DFT results

We ran r²SCAN on La2TeO6 in P2_12_12_1, no. 19 (at 600 K) and found that its median free path (heat carriers) is 20 nm, its median speed (heat carriers) is 2.5 km/s and its median lifetime (heat carriers) is 7.2 ps.
When Fr2NaGdBr6 in Fm-3m is calculated with r2SCAN+rVV10, the nearest neighbours (Gd–Br) is 2.80 Å, the nearest neighbours (Na–Br) is 2.85 Å and the nearest neighbours (Fr–Br) is 4.00 Å.
We ran r²SCAN on CaLaAuSi3 in Fmmm, no. 69 and found that its states at Fermi level with spin-orbit coupling is 0.38 per eV per atom.
We ran r²SCAN on a (100) slab of Hf3Si in I4/mmm, no. 139 (6.2 Å film) and found that its mean distance to the nearest neighbour is 2.890 Å, its distance between the film's outermost nuclei is 4.232 Å and its shortest distance between two atoms is 2.809 Å.
When Ta5Re in P4/mmm, no. 123 is calculated with HSE06, the calculated band gap is 0.00 eV.
We ran r2SCAN+rVV10 on C14H12Br2N2Pb in C2/c and found that its calculated least direct gap with spin-orbit coupling is 2.38 eV.
When a (0001) slab of apatite-type Ba5Mn3O12F (terminated by half a plane of Ba over 3 O) is calculated with r2SCAN+U, the moment within spheres of topmost atoms (Mn) is 1.53 μB.
We ran HSE06 on CsRb3K2As2 in P3m1 and found that its calculated least direct gap is 0.72 eV and its calculated band gap with spin-orbit coupling is 0.55 eV.
When ScHfIrGa in P4mm is calculated with r²SCAN, the field gradient Vzz (Sc) is -0.72 ×10²¹ V/m², the field gradient's asymmetry (Sc) is 0.00, the quadrupole coupling size (Sc) is 3.82 MHz, the highest NQR line (Sc) is 0.818 MHz and the field gradient's asymmetry (Hf) is 0.00.
We ran HSE06 on N vacancy in BaSi2O2N2 in Pbcn and found that its transition level above valence band (+3/+2) is 0.65 eV, its transition level below conduction band (+3/+2) is 3.78 eV, its transition level above valence band (+2/+1) is 2.26 eV, its transition level below conduction band (+2/+1) is 2.18 eV, its transition level above valence band (+1/0) is 3.26 eV and its transition level below conduction band (+1/0) is 1.18 eV.
We ran r2SCAN+rVV10 on Rb2CeNd2Se6 in C2/m, no. 12 and found that its electron density of states mass is 32 m_e, its effective density of conduction states at 300 K is 4.5e+21 per cm³, its distance to the next conduction band is 0.15 eV, its hole mass is 1.7 m_e, its hole density of states mass is 4.7 m_e and its effective density of valence states at 300 K is 2.5e+20 per cm³.
We ran r2SCAN with HSE06 band edges on a holmium atom occupying an yttrium lattice site in xenotime YPO4 (in the growth that favours it most) and found that its formation energy with Fermi level at valence band top (charge 0) is 0.13 eV.
When EuCuSb in P63/mmc is calculated with r²SCAN, the quadrupole coupling size (Cu) is 35.6 MHz, the highest NQR line (Cu) is 17.8 MHz, the field gradient Vzz (Sb) is -7.74 ×10²¹ V/m², the field gradient's asymmetry (Sb) is 0.00, the quadrupole coupling size (Sb) is 102 MHz and the highest NQR line (Sb) is 30.5 MHz.
When Mg2SCl2 in P-3m1, no. 164 is calculated with r2SCAN+rVV10, the energy above hull is 3 meV/atom, the cohesive energy is 3.88 eV/atom and the density is 2.48 g/cm³.
We ran r2SCAN with spin–orbit coupling on CuSn2As3 in Cc, no. 9 (remark: The undoped crystal's own electrons and holes change the coefficient by 10 μV/K or more up to 10¹⁹ per cm³ at 300 K, up to 10²⁰ at 600 K and up to 10²⁰ at 900 K, and the second set's often at heavier doping and lower temperature too. Those values, of which some even have their sign reversed, hang on the overlap, and on giving electrons and holes the same relaxation time. r2SCAN can close a real gap) and found that its undoped Seebeck coefficient (300 K) is -50 μV/K, its undoped Seebeck coefficient (600 K) is -68 μV/K and its undoped Seebeck coefficient (900 K) is -66 μV/K.
We ran r²SCAN on FeNi2Al4 in R-3m, no. 166 and found that its plasma frequency is 3.14 eV, its rms Fermi velocity is 4.52 ×10⁵ m/s, its resistivity times mean free path is 23.2 ×10⁻¹⁶ Ω m², its lowest plasma frequency is 2.32 eV, its highest plasma frequency is 3.48 eV and its resistivity times mean free path along best axis is 19.2 ×10⁻¹⁶ Ω m².